Within r²SCAN, Ba4ZrN4 [P-1] is found to have an average volume per atom of 23 Å^3/atom.